DFT results

scandium tantalum oxide (ScTa₃O₆) in P6₃22, #182 by r2SCAN → net spin moment 0.00 Bohr magnetons per atom
Co₂(AsO₄)Cl in P4/nmm, #129 by r2SCAN → net spin moment 0.00 Bohr magnetons per atom
SrPbLa₂CoTe₂O₁₂ in R3, #146 by HSE06 (remark: doubtful: two programs disagree under PBEsol) → net spin moment 0.16 Bohr magnetons per atom
SrPbGeO₄ in P2₁2₁2₁, #19 by HSE06 → net spin moment 0.00 Bohr magnetons per atom
Sc-Mn-Zn compound Sc₃Mn₂Zn in P4/mmm, #123 by PBEsol → net spin moment 0.57 Bohr magnetons per atom
Mn₂As₂O₇ in C2/m, #12 by TASK (remark: not the ground state) → net spin moment 0.91 Bohr magnetons per atom
Bi2Ni2O5 in P2 by r²SCAN+U+rVV10 → net spin moment 0.00 Bohr magnetons per atom
Co-In compound CoIn₅ in I4/mcm, #140 by r2SCAN → net spin moment 0.00 Bohr magnetons per atom